DFT results

Calculations on a defect pair of a tin dopant on a hafnium site and a lutetium dopant on a hafnium site (Sn_Hf–Lu_Hf) in monoclinic HfO₂ in P2₁/c with DFT (r2SCAN) yield a binding energy (positive if they attract) (Lu_Hf(-1) + Sn_Hf(0) → Lu_Hf–Sn_Hf(-1)) of 0.05 eV and a binding energy (positive if they attract) (Lu_Hf(-1) + Sn_Hf(-2) → Lu_Hf–Sn_Hf(-3)) of -0.34 eV.